Sb<sub>Ga</sub> in zinc-blende gallium nitride (space group F-43m) (1 in every 16 substituted) was studied in PET-OMat-S (machine-learned potential), where its substitution energy equals 4.2 eV.

Ni<sub>2</sub>VTe<sub>6</sub> (space group C2/m) (at a pressure of 6 GPa) was studied in PBEsol+DMFT, where its long-time d-shell moment in the paramagnet (maximum over sites) equals 1.657 Bohr magnetons, its highest instantaneous on-site magnetic moment of the d electrons equals 2.382 Bohr magnetons and its quasiparticle mass renormalisation equals 2.313.

Within r2SCAN+D3(BJ)-ATM, Ga<sub>Al</sub><sup>0</sup> (site 3 of 3) in ordered In<sub>0.375</sub>Ga<sub>0.25</sub>Al<sub>0.375</sub>P (space group Pm) (32-site supercell, all Δμ = 0 relative to the elemental phases) is found to have an E<sub>form</sub> of 0.4 eV.

Within HSE06+SOC, electron transport in UNa<sub>2</sub>F<sub>8</sub> (space group I4/mmm) (remark: The electrons are so heavy that they may hop rather than move in bands, which the calculation assumes) is found to have a Seebeck coefficient S at T = 900 K and doping concentration 1e+18 cm⁻³ of -879 μV K⁻¹, a Seebeck coefficient S at T = 900 K and doping concentration 1e+19 cm⁻³ of -680 μV K⁻¹, a Seebeck coefficient S at T = 900 K and doping concentration 1e+20 cm⁻³ of -482 μV K⁻¹ and a Seebeck coefficient S at T = 900 K and doping concentration 1e+21 cm⁻³ of -281 μV K⁻¹.

Within r2SCAN meta-GGA, AgMgRhF6 (space group P-31c) (at 600 K) is found to have a lattice thermal conductivity (κ<sub>l</sub>) along [100] of 1.5 W/m·K, a LTC along the b-axis of 1.5 W/m·K and a lattice thermal conductivity along the c axis of 0.64 W/m·K.

BaP<sub>15</sub> (space group P-1) (evaluated at temperature T = 300 K) was studied in r2SCAN+rVV10 (remark: metallic, and in good metals electrons carry most of the heat; the lattice part leaves out scattering by electrons, so may be too high), where its a-axis lattice thermal conductivity of a single 100 nm grain equals 1.7 W/m·K, its lattice thermal conductivity along the b axis within a single 100 nm grain equals 2.9 W/m·K and its lattice contribution to the thermal conductivity along c within one grain of size 100 nm equals 0.91 W/m·K.

Within SevenNet-0 (machine-learned potential), NbSe<sub>2</sub> (niobium diselenide) (space group P6<sub>3</sub>/mmc) (remark: doubtful: it includes the strain energy of another functional's geometry) is found to have a formation energy of -0.8 eV per atom.

Ni<sub>2</sub>Sc<sub>7</sub>S<sub>2</sub> (space group Imm2) was studied in r2SCAN meta-GGA, where its compression modulus equals 88 GPa.

Within r2SCAN meta-GGA, Rb3ScCr2S6 (space group C2/m) is found to have a Cr atomic magnetic moment μ(Cr) of 2.85 Bohr magnetons.

Within r2SCAN+U, FeGdKO<sub>3</sub> (space group Cmcm) is found to have a K-site V<sub>zz</sub> of 1.94 ×10²¹ V/m², an asymmetry parameter η of the K EFG tensor of 0.51, an unsigned quadrupole coupling constant (QCC) of K of 2.83 MHz, a highest-frequency K NQR line of 1.48 MHz, a Gd-site V<sub>zz</sub> of 22.2 ×10²¹ V/m² and an asymmetry parameter η of the Gd EFG tensor of 0.23.

Within HISS, Zn<sub>2</sub>Ba<sub>3</sub>P<sub>4</sub> (space group C2/m) is found to have a min. optical phonon freq. at Γ (imag. as negative) of 53.73 cm^-1.

Within r2SCAN meta-GGA, Rh<sub>3</sub>Cr (space group P-6m2) is found to have a largest atomic magnetic moment of 2.46 Bohr magnetons, a μ_0M_s of 0.00 T, a magnitude of the spin polarisation of the Fermi-level density of states of 0.00 % and a min(E<sub>non</sub>-FM) − E<sub>FM</sub> of -316 meV per magnetic atom.